At the DFT (r2SCAN) level, monoclinic Y6GeC2S3 (C2/m) shows a normalized first moment of the occupied C 2p projected density of states about EF of -1.46 eV, an occupation n_3p per S atom of 4.7 and a normalized first moment of the occupied S 3p projected density of states about EF of -4.13 eV.
At the r2SCAN+rVV10 level, Bi2Te3-type indium sesquitelluride shows a normalized first moment of the occupied Te 5p projected density of states about EF of -2.30 eV.